crystal  space group  method  remark  result
Au2InBi2Sb  P-4m2, tetragonal  OFR2  -  unit cell volume (Z = 1) 158.7 Å³
AgTlSe2  C2/m, monoclinic  HSE06  doubtful: this method may have relaxed the cell to another structure than the given one  volume of the unit cell 191.3 Å³; number of atoms in the cell 8; volume per atom 23.92 Å³
BiSbSe2Te  P21/m, monoclinic  HSE06+D3(BJ)  -  volume of the conventional unit cell 280.7 Å³; number of atoms in the cell 10
Ca3Zn2Si4  C2/m  PET-OMat-S (machine-learned potential)  -  volume of the conventional unit cell (18 atoms) 382.8 Å³